Calculated properties

According to DFT (r2SCAN), the 99Ru Mössbauer spectrum of RuPt5 intermetallic in C2/m, No. 12 has an isomer shift at Ru nuclei with respect to a metallic Ru absorber of -0.34 mm/s, a Ru quadrupole coupling constant of 0.09 mm/s, a zz component of the Ru electric-field-gradient tensor in its principal axis system of 1.10 ×10²¹ V/m² and a Ru quadrupolar asymmetry parameter ηQ of 0.55.